Simulation summary

crystal, symmetry, case, functional, remark, "E_a(H2O* dissociation, r2SCAN) [eV]", r2SCAN H2O(g) dissociative chemisorption barrier [eV], "E_TS(H2O dissociation, r²SCAN) [eV]"
Ru4Al3B2, P4/mmm, (100) surface, DFT (r2SCAN), "on (100), O next to Al, H to Ru", 0.83, 0.07, 0.068